Ag2SnSeS2 (Cmc2_1, orthorhombic), F-on-Se substitution by r²SCAN+rVV10 with HSE06 band edges => donor level (+/0) above E_v 0.57 eV, donor level (+/0) below E_c 0.48 eV, acceptor level (0/−) above E_v 0.60 eV, acceptor level (0/−) below E_c 0.44 eV
FeSi2 (Cmce), N on Si's site, site 16g at 0.13 0.23 0.45 by r²SCAN with HSE06 band edges => donor level (+/0) above E_v 0.37 eV, donor level (+/0) below E_c 1.23 eV, acceptor level (0/−) above E_v 0.68 eV, acceptor level (0/−) below E_c 0.92 eV
HgCdS2 (Pna21), S vacancy, site 4a at 0.08 0.62 0.63 by hybrid DFT (HSE06) (remark: further charges may be stable) => transition level (2+/0) above E_v 0.98 eV, transition level (2+/0) below E_c 0.35 eV
BaZnP2O7 (P-1, triclinic), interstitial Zn by r²SCAN with HSE06 band edges (remark: further charges may be stable) => transition level (2+/0) above E_v 3.89 eV, transition level (2+/0) below E_c 2.62 eV
sapphire (Al2O3), Ca-on-Al substitution complexed with a Ti-on-Al substitution by hybrid DFT (HSE06) => double donor level (2+/+) above E_v 0.32 eV, double donor level (2+/+) below E_c 7.79 eV, donor level (+/0) above E_v 0.67 eV, donor level (+/0) below E_c 7.44 eV, acceptor level (0/−) above E_v 4.61 eV, acceptor level (0/−) below E_c 3.49 eV
As2Se3 (P-1, triclinic), Mg-on-As substitution, atomic position 2i: 0.06, 0.13, 0.16 by hybrid DFT (HSE06) => transition level (+/−) above E_v 0.60 eV, transition level (+/−) below E_c 1.30 eV
CsDyS4 (P4/nbm, tetragonal), N-on-S substitution by hybrid DFT (HSE06) (remark: further charges may be stable; 4f levels left out) => acceptor level (0/−) above E_v 0.71 eV, acceptor level (0/−) below E_c 1.28 eV
alpha-NbO2 (I4_1/a, tetragonal), H at an interstitial site by r²SCAN with HSE06 band edges (remark: further charges may be stable; The perfect crystal gains by a distortion that a defect or a carrier set off in another calculation, so it is probably unstable at 0 K, and these numbers are for the undistorted form) => transition level (+/−) above E_v 1.23 eV, transition level (+/−) below E_c 0.27 eV
Cu2SiS3 (Cmc2_1, orthorhombic), H at an interstitial site by r²SCAN with HSE06 band edges => transition level (+/−) above E_v 0.93 eV, transition level (+/−) below E_c 1.46 eV
RbBS3 (P21/c), Br on S's site, site 4e at 0.06 0.7 0.87 by hybrid DFT (HSE06) => transition level (+/−) above E_v 1.55 eV, transition level (+/−) below E_c 1.92 eV
Mg2VN3 (Cmc2_1, orthorhombic), Li-on-Mg substitution by r²SCAN with HSE06 band edges (remark: further charges may be stable) => acceptor level (0/−) above E_v 0.45 eV, acceptor level (0/−) below E_c 2.61 eV
MgGaF5 (C222_1, orthorhombic), S-on-F substitution, 4a site at (0.66, 0, 0) by r²SCAN with HSE06 band edges (remark: further charges may be stable) => triple donor level (3+/2+) above E_v 1.98 eV, triple donor level (3+/2+) below E_c 6.36 eV, double donor level (2+/+) above E_v 2.40 eV, double donor level (2+/+) below E_c 5.94 eV, donor level (+/0) above E_v 3.54 eV, donor level (+/0) below E_c 4.79 eV
cubic Mg3As2 (Ia-3, cubic), As vacancy, 8a site at (0, 0, 0) by hybrid DFT (HSE06) => acceptor level (0/−) above E_v 1.99 eV, acceptor level (0/−) below E_c 0.06 eV
Ba2Bi2O7 (Imma), K on Ba's site, site 4c at 0.25 0.25 0.25 by hybrid DFT (HSE06) => transition level (+/−) above E_v 0.58 eV, transition level (+/−) below E_c 0.86 eV
BaSnSi3O9 (P-6c2, hexagonal), Ba vacancy by hybrid DFT (HSE06) (remark: further charges may be stable) => double acceptor level (−/2−) above E_v 1.05 eV, double acceptor level (−/2−) below E_c 4.75 eV
ordered Sr0.75Ca0.25O (Cmmm, orthorhombic), Ca vacancy by hybrid DFT (HSE06) => double acceptor level (−/2−) above E_v 0.95 eV, double acceptor level (−/2−) below E_c 3.86 eV
Ge2SiS4 (P2_1/c, monoclinic), Si vacancy by r²SCAN+rVV10 with HSE06 band edges (remark: further charges may be stable) => transition level (2+/0) above E_v 0.73 eV, transition level (2+/0) below E_c 2.31 eV, transition level (0/2−) above E_v 1.10 eV, transition level (0/2−) below E_c 1.94 eV, transition level (2−/4−) above E_v 1.74 eV, transition level (2−/4−) below E_c 1.31 eV
La3BeAlS7 (P6_3, hexagonal), Zr-on-La substitution by hybrid DFT (HSE06) => donor level (+/0) above E_v 2.11 eV, donor level (+/0) below E_c 0.90 eV, acceptor level (0/−) above E_v 2.88 eV, acceptor level (0/−) below E_c 0.13 eV
InSe3 (P1, triclinic), I-on-Se substitution, 1a site at (0.56, 0.9, 0.86) by hybrid DFT (HSE06) => transition level (+/−) above E_v 1.02 eV, transition level (+/−) below E_c 0.38 eV
CsHoZnTe3 (Cmcm), Mn on Zn's site by r²SCAN+rVV10 with HSE06 band edges (remark: 4f levels left out) => acceptor level (0/−) above E_v 1.98 eV, acceptor level (0/−) below E_c 0.09 eV
BaBi2O4 (C2/m), F on O's site, site 4i at 0.34 0 0.58 by r²SCAN+rVV10 with HSE06 band edges => transition level (+/−) above E_v 3.26 eV, transition level (+/−) below E_c 0.46 eV
ZrSe3 (P2_1/m, monoclinic), F-on-Se substitution, at (0.74, 0.25, 0.45) on a 2e lattice site by DD-RSH-CAM (remark: further charges may be stable) => donor level (+/0) above E_v 1.06 eV, donor level (+/0) below E_c 0.04 eV
Bi3GaS6 (Cmc2_1, orthorhombic), Sn-on-Bi substitution, crystallographic site 8b, atomic coordinates (0.19, 0.4, 0.07) by DD-RSH-CAM => transition level (+/−) above E_v 1.13 eV, transition level (+/−) below E_c 0.99 eV
ZnTaO3F (P-1, triclinic), Al-on-Zn substitution by r²SCAN with HSE06 band edges (remark: further charges may be stable) => donor level (+/0) above E_v 4.83 eV, donor level (+/0) below E_c 1.14 eV